Simulation summary

## Cu2Sb-type AlMnGe in P4/nmm, tetragonal
DFT-PBE results
shear modulus: 64 GPa
Young's modulus: 164 GPa

## HfPd3 in Pm-3m
DFT-PBE results
theoretical energy gap: 0.00 eV

## MoSeTe in P6₃mc, hexagonal, free-standing 2D crystal, 1L nanosheet
MACE-MPA-0+D3(BJ) (machine-learned potential) results
cleavage energy: 0.57 J m⁻²

## Ta₃Ge₂Si₄ in C2, monoclinic, (001) slab, d_slab = 6.7 Å
r2SCAN+rVV10 results
remark: doubtful: it includes the strain energy of another functional's geometry
γ_surf: 2.40 J m⁻²

## SnLiP in P4/nmm, tetragonal
DFT-PBEsol results
lowest ω_opt(Γ) (< 0 if imaginary): 24.69 cm⁻¹

## Ni₂MgLa₂ in P4/mbm, tetragonal
DFT-r2SCAN results
ρ: 6.15 g/cm^3
decomposition energy ΔEd (compound minus competing phases): -6 meV per atom
cohesive energy Ec: 4.02 eV per atom
DOS at EF: 0.71 per eV per atom

## Pb₃I₂Cl₄ in R3̄m, rhombohedral
DFT-HSE06 results
theoretical minimum direct band gap: 3.29 eV

## Al₃Fe₄W in I4/mmm, tetragonal
DFT-r2SCAN results
max. atomic moment: 0.72 μ_B
magnetization: 0.00 T
unsigned degree of spin polarisation at EF: 0.0 %
magnetic energy difference ΔE = E_other − EFM (lowest-energy other order): -4 meV per magnetic atom

## Zr₂KAs₂ in I4/mmm, tetragonal
DFT-r2SCAN results
theoretical energy gap: 0.00 eV

## CuGe₂O₇P in R3, rhombohedral
r2SCAN+rVV10 results
ρ: 4.18 g/cm^3
decomposition energy ΔEd (compound minus competing phases): 163 meV per atom
cohesive energy Ec: 4.96 eV per atom

## La₂O₂Te in I4/mmm, tetragonal
r2SCAN+rVV10 results
ρ: 6.57 g/cm^3
decomposition energy ΔEd (compound minus competing phases): -220 meV per atom
cohesive energy Ec: 6.67 eV per atom

## PdP₄S₅ in P4₂/mnm, tetragonal
r2SCAN+rVV10 results
formation energy per atom: -0.27 eV per atom